First-principles data

Compound; Space group; Theory; Result
La3Au3Sb4; I-43d; r²SCAN+rVV10 and r²SCAN; "largest longitudinal e 0.51 C/m²; largest longitudinal d 5.8 pC/N; largest shear d 10.1 pC/N; size of hydrostatic d 0.0 pC/N; largest longitudinal g 23.2 mV m/N; largest thickness coupling k2 0.8 %"
Sr3CaNi2W2O12; P1; r²SCAN+U and HSE06; "largest longitudinal e 0.22 C/m²; largest longitudinal d 1.6 pC/N; largest shear d 3.6 pC/N; size of hydrostatic d 0.3 pC/N; largest longitudinal g 10.4 mV m/N; largest thickness coupling k2 0.1 %"
Ge2 La6 S14 Zn1; P3; r2SCAN meta-GGA; "largest longitudinal e 0.95 C/m²; largest longitudinal d 17.4 pC/N; largest shear d 21.2 pC/N; size of hydrostatic d 2.3 pC/N; largest longitudinal g 60.5 mV m/N; largest thickness coupling k2 3.4 %"
AlSe; P63mc; r²SCAN+rVV10 and r²SCAN; "largest longitudinal e 0.01 C/m²; largest longitudinal d 0.3 pC/N; largest shear d 0.8 pC/N; size of hydrostatic d 0.0 pC/N; largest longitudinal g 4.7 mV m/N; largest thickness coupling k2 0.0 %"
Nb1 O4 Sb1; Pna2₁; r2SCAN meta-GGA; "largest longitudinal e 3.59 C/m²; largest longitudinal d 46.4 pC/N; largest shear d 109 pC/N; size of hydrostatic d 51.9 pC/N; largest longitudinal g 67.7 mV m/N; largest thickness coupling k2 17.6 %"
Al12 Ca1 O19; P6₃mc; r2SCAN meta-GGA; "largest longitudinal e 0.84 C/m²; largest longitudinal d 3.5 pC/N; largest shear d 3.9 pC/N; size of hydrostatic d 2.1 pC/N; largest longitudinal g 26.9 mV m/N; largest thickness coupling k2 1.9 %"
Ag1 Fe2 Ga1 Te4; I4̄2m; r²SCAN+rVV10 and PBEsol+U; "largest longitudinal e 0.14 C/m²; largest longitudinal d 3.2 pC/N; largest shear d 8.1 pC/N; size of hydrostatic d 0.0 pC/N; largest longitudinal g 28.9 mV m/N; largest thickness coupling k2 0.2 %"
Cs2 Li1 O4 V1; Cmc2₁; r2SCAN meta-GGA; "largest longitudinal e 0.11 C/m²; largest longitudinal d 6.3 pC/N; size of hydrostatic d 1.7 pC/N; largest longitudinal g 87.6 mV m/N; largest thickness coupling k2 0.4 %; largest clamped film e31f 0.13 C/m²"
Ba2TmInSe5; Cmc21; r²SCAN+rVV10 and r²SCAN; "largest longitudinal e 0.21 C/m²; largest longitudinal d 4.1 pC/N; largest shear d 6.5 pC/N; size of hydrostatic d 3.9 pC/N; largest longitudinal g 36.2 mV m/N; largest thickness coupling k2 0.6 %"
ordered CdTe₀.₈S₀.₂; R3m; r²SCAN+rVV10 and r²SCAN; "largest longitudinal e 0.20 C/m²; largest longitudinal d 4.0 pC/N; largest shear d 5.9 pC/N; size of hydrostatic d 0.9 pC/N; largest longitudinal g 42.9 mV m/N; largest thickness coupling k2 0.6 %"
Ge4 O9 Sr1; P321; r2SCAN meta-GGA; "largest longitudinal e 0.01 C/m²; largest longitudinal d 0.0 pC/N; largest shear d 2.1 pC/N; size of hydrostatic d 0.0 pC/N; largest longitudinal g 0.1 mV m/N; largest thickness coupling k2 0.0 %"
Cd2 Hg1 Se3; Cc; r²SCAN+rVV10 and r²SCAN; "largest longitudinal e 0.31 C/m²; largest longitudinal d 7.4 pC/N; largest shear d 12.9 pC/N; size of hydrostatic d 0.1 pC/N; largest longitudinal g 57.9 mV m/N; largest thickness coupling k2 0.9 %"
BiGa2Al(BO3)4; C2; r2SCAN meta-GGA; "largest longitudinal e 0.53 C/m²; largest longitudinal d 3.3 pC/N; largest shear d 7.7 pC/N; size of hydrostatic d 0.1 pC/N; largest longitudinal g 30.2 mV m/N; largest thickness coupling k2 0.7 %"
Cr1 N2; P6̄m2; r2SCAN meta-GGA; "largest longitudinal e 1.31 C/m²; largest longitudinal d 3.4 pC/N; largest shear d 6.8 pC/N; size of hydrostatic d 0.0 pC/N; largest longitudinal g 17.2 mV m/N; largest thickness coupling k2 1.6 %"
O6 Sc1 V2; Cm; r²SCAN+U and HSE06; "largest longitudinal e 0.99 C/m²; largest shear d 24.4 pC/N; largest thickness coupling k2 3.7 %; largest shear thickness coupling k2 7.2 %; largest clamped film e31f 0.80 C/m²; largest harvesting figure 5.1 GPa"
TlGe3TaO9; P-6c2; r2SCAN meta-GGA; "largest longitudinal e 0.14 C/m²; largest longitudinal d 1.5 pC/N; largest shear d 3.0 pC/N; size of hydrostatic d 0.0 pC/N; largest longitudinal g 12.1 mV m/N; largest thickness coupling k2 0.1 %"
F8 O1 W2; P1; r²SCAN+U+rVV10 and HSE06; "largest longitudinal e 0.10 C/m²; largest longitudinal d 4.3 pC/N; largest shear d 12.1 pC/N; size of hydrostatic d 1.3 pC/N; largest longitudinal g 82.1 mV m/N; largest thickness coupling k2 0.3 %"
Ba1 Fe2 O8 P2; P1; r²SCAN+U and HSE06; "largest longitudinal e 0.30 C/m²; largest longitudinal d 3.9 pC/N; largest shear d 9.4 pC/N; size of hydrostatic d 0.6 pC/N; largest longitudinal g 42.3 mV m/N; largest thickness coupling k2 0.6 %"
Ca1 In2 O6 Ti1; R3; r2SCAN meta-GGA; "largest longitudinal e 0.91 C/m²; largest longitudinal d 6.3 pC/N; largest shear d 13.4 pC/N; size of hydrostatic d 2.2 pC/N; largest longitudinal g 39.5 mV m/N; largest thickness coupling k2 1.9 %"
As2 Ba1 Ge1; I4̄2d; r²SCAN+rVV10 and r²SCAN; "largest longitudinal e 0.44 C/m²; largest longitudinal d 9.5 pC/N; largest shear d 29.5 pC/N; size of hydrostatic d 0.0 pC/N; largest longitudinal g 55.6 mV m/N; largest thickness coupling k2 1.8 %"
As1 Au1 Se1; Pca2₁; r²SCAN+rVV10 and r²SCAN; "largest longitudinal e 0.24 C/m²; largest longitudinal d 3.1 pC/N; largest shear d 7.6 pC/N; size of hydrostatic d 2.4 pC/N; largest longitudinal g 16.0 mV m/N; largest thickness coupling k2 0.2 %"
Ga2 Mg1 Te4; I4̄2m; r²SCAN+rVV10 and r²SCAN; "largest longitudinal e 0.13 C/m²; largest longitudinal d 2.7 pC/N; largest shear d 4.9 pC/N; size of hydrostatic d 0.0 pC/N; largest longitudinal g 28.5 mV m/N; largest thickness coupling k2 0.3 %"
Ba2 Mg1 O7 Si2; P4̄2₁m; r2SCAN meta-GGA; "largest longitudinal e 0.00 C/m²; largest longitudinal d 0.1 pC/N; largest shear d 2.7 pC/N; size of hydrostatic d 0.0 pC/N; largest longitudinal g 0.9 mV m/N; largest thickness coupling k2 0.0 %"
Ag1 B1 O4 Si1; I4̄; r2SCAN meta-GGA; "largest longitudinal e 0.12 C/m²; largest longitudinal d 1.0 pC/N; largest shear d 4.8 pC/N; size of hydrostatic d 0.0 pC/N; largest longitudinal g 17.0 mV m/N; largest thickness coupling k2 0.1 %"
SrNiTeO6; P312; r²SCAN+U; "largest longitudinal e 0.36 C/m²; largest longitudinal d 3.1 pC/N; largest shear d 7.0 pC/N; size of hydrostatic d 0.0 pC/N; largest longitudinal g 30.5 mV m/N; largest thickness coupling k2 0.5 %"
Na3LiP2O7; C2221; r2SCAN meta-GGA; "largest longitudinal e 0.01 C/m²; size of hydrostatic d 0.0 pC/N; largest thickness coupling k2 0.0 %; largest shear thickness coupling k2 2.1 %"
La4 Mn1 O1 S6; P6₃mc; r²SCAN and HSE06; "largest longitudinal e 0.79 C/m²; largest longitudinal d 11.5 pC/N; largest shear d 26.7 pC/N; size of hydrostatic d 4.1 pC/N; largest longitudinal g 55.9 mV m/N; largest thickness coupling k2 2.8 %"
Al1 Cr4 Pd1 S8; I4̄m2; r²SCAN and PBEsol+U; "largest longitudinal e 0.07 C/m²; largest longitudinal d 0.9 pC/N; largest shear d 4.1 pC/N; size of hydrostatic d 0.0 pC/N; largest longitudinal g 6.6 mV m/N; largest thickness coupling k2 0.0 %"
HgAl2S4; I-4; r2SCAN meta-GGA; "largest longitudinal e 0.42 C/m²; largest longitudinal d 7.0 pC/N; largest shear d 12.4 pC/N; size of hydrostatic d 0.0 pC/N; largest longitudinal g 75.8 mV m/N; largest thickness coupling k2 2.3 %"
Cu1 Dy3 Se7 Si1; P6₃; r2SCAN meta-GGA; "largest longitudinal e 1.57 C/m²; largest longitudinal d 49.8 pC/N; largest shear d 54.3 pC/N; size of hydrostatic d 13.5 pC/N; largest longitudinal g 205 mV m/N; largest thickness coupling k2 19.8 %"
orthorhombic Sr₂ScGaO₅; -; r2SCAN meta-GGA; "largest longitudinal e 0.63 C/m²; largest longitudinal d 4.8 pC/N; largest shear d 8.7 pC/N; size of hydrostatic d 3.2 pC/N; largest longitudinal g 36.4 mV m/N; largest thickness coupling k2 1.7 %"
In7 S10; R32; r²SCAN+rVV10 and r²SCAN; "largest longitudinal e 0.22 C/m²; largest longitudinal d 9.5 pC/N; largest shear d 19.0 pC/N; size of hydrostatic d 0.0 pC/N; largest longitudinal g 109 mV m/N; largest thickness coupling k2 1.7 %"